Computed values

Within r²SCAN, orthorhombic FeAl (Cmmm) is found to have a net spin moment of 0.00 μB/atom.